Simulation summary

Compound & Symmetry & Theory & Result \\
\hline
Y2PtAuGa4Al8 & I4/mmm & SevenNet-l3i5 (machine-learned potential) & unit cell volume 604.7 Å³; number of formula units Z 2; volume per atom 18.90 Å³ \\
SrSiF$_6$ (strontium silicofluoride) & #148 & r2SCAN+D3(BJ)-ATM & unit cell volume (hexagonal axes, 24 atoms) 318.8 Å³ \\
ordered W$_{0.5}$Mo$_{0.5}$Se$_{0.75}$Te$_{1.25}$ & #156 & rev-vdW-DF2 & unit cell volume (12 atoms) 281.6 Å³ \\
Ca$_2$HLi$_2$Pd$_2$ & #115 & DFT-r2SCAN & unit cell volume (Z = 1) 125.4 Å³ \\
AgMgSn & I4mm & DFT-r2SCAN & unit cell volume 126.9 Å³; number of formula units Z 2; volume per atom 21.15 Å³ \\
As$_4$LaRu$_4$Y & #12 & MACE-MPA-0 (machine-learned potential) & unit cell volume (20 atoms) 366.7 Å³ \\
SrTi16V7O40 & P-1 & r2SCAN+U & unit cell volume 700.8 Å³; number of formula units Z 1 \\
Ca$_3$O$_4$Sr & #221 & PBEsol+D3(BJ) & unit cell volume 112.4 Å³; number of formula units Z 1 \\
Al4Te2SeS & #156 & PBE+D3(BJ) & unit cell volume 212.4 Å³; number of formula units Z 1 \\
Ge$_2$PdSc$_2$ & #12 & DFT-r2SCAN & unit cell volume 363.0 Å³; number of atoms in the cell 20 \\
ZrSiO$_4$ (zirconium(IV) silicate) & #113 & rigid-ion Morse (force field) & unit cell volume 126.2 Å³; number of formula units Z 2 \\
In$_4$PSb$_3$ & #115 & WC & unit cell volume 260.1 Å³; number of formula units Z 1; volume per atom 32.51 Å³ \\
K$_4$O$_{12}$Zr$_5$ & #164 & DFT-r2SCAN & unit cell volume 307.9 Å³; number of atoms in the cell 21 \\
SrTeO$_4$ (strontium tellurate) & #60 & DFT-r2SCAN & unit cell volume 369.4 Å³; number of formula units Z 4 \\
Ag3Sb & Pmmn & DFT-PBE & unit cell volume 161.7 Å³; number of atoms in the cell 8 \\
CoY & #194 & DFT-PBEsol & unit cell volume (Z = 2) 78.27 Å³ \\